Calculated properties

Formula  Space group  Functional  Result
Fe4Rh5Pt  P4/mmm, tetragonal  DFT (r2SCAN)  E_f -0.18 eV per atom
Sc3Al3WO12  R3, rhombohedral  G0W0+BSE  binding energy of the lowest Q = 0 exciton 1.239 eV; RI at 589 nm (incl. excitons) 2.158